Calculated properties

At the r²SCAN+SOC level, MoCaSr2N4 (space group Pmn21) shows a bandgap (r2SCAN, SOC included) of 2.44 eV.

According to r2SCAN meta-GGA, PdPt2Cu3 (space group P4/mmm) has a formation enthalpy of -0.14 eV atom⁻¹.

At the r2SCAN meta-GGA level, the (02-27) surface of Ba3Sc4O9 (space group R-3m) (ending in Ba (out of Ba3Sc4O9) over Ba2Sc4O9 (out of Ba3Sc4O9) and Ba3Sc4O9, from the bulk band edges) shows a surface ionisation energy of 3.73 eV.

At the HSE06 hybrid DFT level, GaMgYGe2 (space group P3m1) shows a calculated E_g of 0.00 eV.

At the r2SCAN meta-GGA level, Ga2Pd3La2 (space group Cmcm) shows an elastic stiffness constant C44 of 13.8 GPa, an elastic stiffness constant C55 of 49.7 GPa and an elastic stiffness constant C66 of 2.2 GPa.

According to r2SCAN meta-GGA, ZrIrGa (space group P-62m) has a Zr 4d partial density of states at the Fermi level per eV per Zr atom of 0.52, an Ir 5d partial density of states at the Fermi level per eV per Ir atom of 0.43, a Ga 4s partial density of states at the Fermi level per eV per Ga atom of 0.019 and a Ga 4p partial density of states at the Fermi level per eV per Ga atom of 0.36.

At the r2SCAN meta-GGA level, Ga12AuPtSr2 (space group I4/mmm) shows a V/N of 19.7 Å³/atom.

According to r2SCAN meta-GGA, defect chalcopyrite manganese gallium selenide has a DOS-weighted average of E − E_VBM over occupied Se 4p states of -2.36 eV.